{"formula": "beta-MoFeO₄", "xc": "r2SCAN+U", "density [g/cm3]": 4.33, "experiment": "density = 4.368 g/cm³ (β (MnMoO4 type, monoclinic), X-ray density)"}
{"formula": "HgBe3Te4", "sg": "P-43m", "xc": "r2SCAN+rVV10", "density [g/cm3]": 6.06, "energy relative to competing phases [meV/atom]": 57, "cohesive energy (E_coh) [eV atom⁻¹]": 3.13}
{"formula": "amorphous silicon magnesium oxide (Si₀.₆Mg₀.₄O₁.₆)", "xc": "r2SCAN+rVV10", "remark": "a learned potential made the glass", "density [g/cm3]": 2.657, "Young's modulus E [GPa]": 86.015, "average number of nearest neighbors per cation": 4.326, "mean bond length ⟨d⟩ [Å]": 1.805, "formation energy per atom (E_form) [eV atom⁻¹]": -2.973}
{"formula": "triclinic WIn₄O₅", "sg": "P1̄", "xc": "DFT (r2SCAN)", "density [g/cm3]": 6.61, "energy relative to competing phases [meV/atom]": 78, "cohesive energy (E_coh) [eV atom⁻¹]": 4.66}